Calculated properties

Au5InGa in P4/mmm | r2SCAN | bulk resistivity times mean free path along the axis where the product is largest: 10.3 ×10⁻¹⁶ Ω m²
HgZn3S2Se2 in #25 | PET-OMat-S (machine-learned potential) | frequency of the lowest Γ-point optical mode (negative values denote imaginary frequencies): 29.86 1/cm
KSrCoH6 in #216, Ho atom occupying a Sr lattice site, reservoirs: phases into which the host would decompose | r2SCAN with HSE06 band edges (remark: further charges may be stable) | defect formation energy at the valence band maximum (q = +1): -2.31 eV
SrPdGa2Ge in Cmcm | r2SCAN | abs. cross section per particle volume (small sphere in water, 400–700 nm): 17 μm²/μm³ | abs. cross section per particle volume (small sphere in water, 700–1350 nm): 5.7 μm²/μm³
K2LiGaF6 in Fm-3m, Ga vacancy, in the growth that favours it most | r2SCAN with HSE06 band edges | defect formation energy at the valence band maximum (q = 0): 4.34 eV | defect formation energy at the valence band maximum (q = -2): 8.75 eV | defect formation energy at the valence band maximum (q = -3): 13.92 eV
Sr4GeTe2 in #122 | r2SCAN+rVV10 | enthalpy of formation: -1.41 eV/atom
K2AgOI in #123 | SevenNet-l3i5 (machine-learned potential) | bulk modulus B_0: 22 GPa
NbPd4In in #12 | r2SCAN | density of states at the Fermi level: 0.49 per eV per atom
LiSrSbS3 in #14 | r2SCAN | G: 17 GPa | E-modulus: 42 GPa
ZrNiZn5 in #123 | r2SCAN | real part of the relative permittivity at 633 nm: -1.0 | imaginary part of the dielectric constant at a wavelength of 633 nm: 12
Ba2BiNbO6 in I4/m, Zr substituting for Nb, 1 in 4 | PET-OMat-S (machine-learned potential) | substitution energy E_sub: -1.05 eV
cubic TiN(100) contact to cubic Cs2GeF6(110) | r2SCAN+rVV10 with HSE06 band edges (remark: this method failed a lab check: a barrier's change between two metals on one substrate) | φ_Bn: 0.858 eV | φ_Bp: 7.94 eV
Sr4CoO6 in #167 | r2SCAN+U | EFG V_zz (Co): 13.6 ×10²¹ V/m² | Co-site field-gradient asymmetry parameter: 0.49 | magnitude of the Co quadrupole coupling constant: 138 MHz | highest nuclear quadrupole resonance frequency of cobalt: 28.8 MHz | EFG V_zz (O): 10.9 ×10²¹ V/m² | O-site field-gradient asymmetry parameter: 0.29
LaPt2Sn in #166, in the LaPt2Ga lattice | PBEsol | DOS within ~0.2 eV of E_F: 0.571 states/eV per atom | Fermi-surface average of v_F: 6.096 10⁵ m/s | intraband plasma frequency ω_p (isotropic average): 5.837 eV | ħω_p,ab: 6.398 eV | ħω_p,c: 4.510 eV | direction-averaged ρλ: 10.46 10⁻¹⁶ Ω m²
8H-ZnS in P63mc | r2SCAN | centre of the most intense infrared absorption band: 273 1/cm | integrated intensity of the strongest infrared absorption band: 351 km/mol | total infrared intensity: 535 km/mol | max. polar LO freq.: 342 1/cm [measured: ZnS (β, F-43m): zone-centre LO phonon 352 cm⁻¹]
Na2Li2SSe in P4mm | r2SCAN | volume per atom: 18.6 Å3/atom
Hf4FeCoP2 in Pm | r2SCAN | Hf-5d N(E_F) per eV per Hf atom: 0.49 | Fe-3d N(E_F) per eV per Fe atom: 0.54 | Co-3d N(E_F) per eV per Co atom: 0.58 | P-3p N(E_F) per eV per P atom: 0.11
GeSbTe3 in #148, neutral Sb vacancy, under antimony-rich conditions | r2SCAN+rVV10 | defect formation energy without geometry optimisation: 1.51 eV
Cu7Si in #225 | r2SCAN (remark: without LO-TO splitting) | highest optical phonon frequency at Γ: 287 1/cm
double perovskite Ca2FeWO6 | r2SCAN+U | Néel transition temperature: 18 K | mean-field ordering temperature: 25 K | Weiss temperature: -30 K | magnon band width: 3.6 meV | largest spin-wave velocity: 2.4 km s⁻¹ | spin-wave velocity along the slowest direction: 2.0 km s⁻¹
Ag6Mo10O33 in #2, Mo vacancy, 2i, frac. coords. 0.18 -0.0 0.68, atomic μ fixed by the host's decomposition phases | r2SCAN with HSE06 band edges (remark: further charges may be stable) | defect formation energy at the valence band maximum (q = -6): 17.11 eV
(Ta2O5)0.429(HfO2)0.571 glass | r2SCAN+rVV10 (remark: a learned potential made the glass) | harmonic heat capacity at 500 K: 0.335 kJ/(kg K) | harmonic heat capacity at 600 K: 0.347 kJ/(kg K)
Sc2AsI2 in #164 | r2SCAN+rVV10 | computed energy gap including spin-orbit interaction: 0.00 eV
Si, Si–Au complex (Si_{i}–Au_{Si}) | HSE06 (remark: Au_Si–Si_i(0) has rearranged away from the named sites) | binding energy E_b for neutral pair from neutral constituents (energy released on pairing): 3.13 eV
ScMoAl2 in #71 | r2SCAN | reflectance at a wavelength of 450 nm: 53 % | reflectance at a wavelength of 550 nm: 55 % | reflectance at a wavelength of 633 nm: 55 % | reflectance at a wavelength of 650 nm: 55 %
YBO3 in #63, at 300 kelvin | r2SCAN | 50% thermal conductivity accumulation frequency: 78 1/cm | 90% thermal conductivity accumulation frequency: 187 1/cm
NaAgI2 in #123 | r2SCAN | r2SCAN high-frequency relative permittivity: 4.84
K2SrCeTe4 in #10 | r2SCAN+rVV10 | E above hull: 43 meV/atom | cohesive energy E_c: 3.82 eV/atom | ρ: 4.49 g/cm3 | formation energy with SOC: -1.556 eV/atom
K3NaCe3S8 in #166 | r2SCAN+rVV10 | energy separation between the two highest valence bands: 0.00 eV
GaN, P–P complex (P_{N}–P_{N}) | HSE06 | magnetic moment (q = +2): 0 μB | magnetic moment (q = 0): 0 μB
Na4CdH6 in Cc | r2SCAN | hole mass along the b-axis: 1.8 m_e | hole eff. mass (5° from ab-plane normal): 3.2 m_e | effective mass of holes at 5° to the a-axis: 3.7 m_e
VOCl in #12 | rVV10 | ρ: 3.460 g/cm3 | ⟨d_NN⟩: 2.109 Å | lattice parameter a: 11.23 Å | lattice parameter b: 3.277 Å | lattice parameter c: 5.748 Å | lattice angle β of the conventional cell: 111.7 ° [measured: VOCl (FeOCl type, Pmmn): density 3.44 g/cm³ (298 K, pycnometer)]